r2SCAN with HSE06 band edges run on orthorhombic Ca2Ge, substitutional vanadium impurity at the calcium site, 4c position, (x, y, z) = (0.15, 0.25, 0.58), growth chemical potentials minimizing the defect's E_form finished: defect formation energy at the valence band maximum (q = -3) = 4.08 eV
DFT-PBEsol run on ZrSnSe2S2 [P-4], (110) biaxial strain, ε = +0.8% finished: average electron effective mass = 0.66 mₑ